{"compound": "Ba₂GaZn₂", "space_group": "C2/m, #12", "method": "DFT (r2SCAN)", "magnetic moment per atom [μB per atom]": 0.09}
{"compound": "RbAcSnS4", "space_group": "P21/m", "method": "r2SCAN+rVV10", "computed bandgap [eV]": 2.68}
{"compound": "C₆Nb₃Si₂W", "space_group": "P3m1, #156", "method": "r2SCAN+rVV10", "density of electronic states g(E) within roughly 0.4 eV on either side of the Fermi level [states/eV per atom]": 0.401}
{"compound": "Ba₆Ga₅N (0001)", "space_group": "R-3c, #167", "system": "terminated by a half layer of N, with Ga beneath", "method": "DFT (r2SCAN)", "azimuthally averaged tensile surface stress [N/m]": -0.1}
{"compound": "Tb3CuSnS7", "space_group": "P63", "system": "N on S's site, site 2b at 1/3 2/3 0.81", "method": "r2SCAN with HSE06 band edges", "remark": "further charges may be stable; 4f levels left out", "(0/-1) level relative to the valence band maximum [eV]": 0.79, "(0/-1) level's depth below the conduction band minimum [eV]": 1.77}
{"compound": "ordered Sn₀.₅Ge₀.₅O₂", "space_group": "Cmmm, #65", "system": "at T = 600 K", "method": "DFT (r2SCAN)", "wavenumber below which vibrational modes carry 50% of the heat current [cm^-1]": 113, "wavenumber below which vibrational modes carry 90% of the heat current [cm^-1]": 276}
{"compound": "CoIrLa₂Mg₄", "space_group": "Amm2, #38", "method": "DFT (r2SCAN)", "computed electronic band gap Eg with SOC included [eV]": 0.00}
{"compound": "CuCrO₂ (cuprous chromite)", "space_group": "P6₃/mmc, #194", "system": "gap: G0W0, wavelength: 193, period: 100, width: 30, height: 150", "method": "r2SCAN+U with the gap of VASP's G0W0@r2SCAN, with independent particles", "film RI at 193 nm": 2.01, "optical constant k of the film at 193 nm": 1.38}
{"compound": "Al₃Ir₃Ti₂", "space_group": "R-3m, #166", "method": "DFT-PBEsol", "elastic modulus C33 [GPa]": 370.4, "elastic modulus C44 [GPa]": 87.75, "Poisson's ratio νH in the Hill approximation": 0.252, "aggregate compressional wave velocity VP [km s⁻¹]": 5.648, "transverse elastic wave velocity in the polycrystal [km s⁻¹]": 3.250, "ΘD (elastic) [K]": 439.6}
{"compound": "In2SbP", "space_group": "Cm", "method": "r2SCAN+rVV10 shifted to the HSE06 gap", "b-axis refractive index at 589 nm": 3.76, "RI at 589 nm (close to the ab-plane normal)": 4.03, "RI at 589 nm (vibration direction 3° from a)": 4.15}
{"compound": "Au₂MgScSi₂ (10-11)", "space_group": "P-6m2, #187", "system": "terminated by a half layer of Au, with Si beneath", "method": "DFT (r2SCAN)", "E_vac − EF [eV]": 4.23}
{"compound": "B₆P (boron subphosphide)", "space_group": "R-3m, #166", "method": "rVV10", "a-axis length [Å]": 6.000, "unit-cell parameter c [Å]": 11.860, "measured": "a = 5.99, c = 11.84 Å (rhombohedral)"}
{"compound": "C₁₀H₈Br₂Cl₂CuN₂", "space_group": "P2₁/c, #14", "method": "hybrid DFT (HSE06)", "largest magnitude of the magnetisation integrated over one Cu-centred atomic sphere [μ_B]": 0.65}
{"compound": "LiNiBeSi", "space_group": "F-43m", "method": "r2SCAN+rVV10", "volume per atom [A^3/atom]": 10.0}
{"compound": "CuZn2GaTe4", "space_group": "I-4", "method": "the study of doping limits (r2SCAN+rVV10, against HSE06's band edges)", "p-type doping limit relative to the valence band maximum [eV]": 0.06, "n-type doping limit (E_CBM − EF) [eV]": 0.72}
{"compound": "weberite-type Ag₂F₇GaMg", "system": "hole-type charge carriers", "method": "r2SCAN + spin-orbit coupling", "remark": "The holes are so heavy that they may hop rather than move in bands, which the calculation assumes", "S (300 K, doping 1e+18 cm⁻³) [μV K⁻¹]": 828, "S (300 K, doping 1e+19 cm⁻³) [μV K⁻¹]": 630, "S (300 K, doping 1e+20 cm⁻³) [μV K⁻¹]": 432, "S (300 K, doping 1e+21 cm⁻³) [μV K⁻¹]": 235}